Calculated properties

triclinic ordered SiTe₀.₈₇₅S₀.₁₂₅ [P-1, No. 2] by r2SCAN+D4 → net magnetic moment 0.0 μB per atom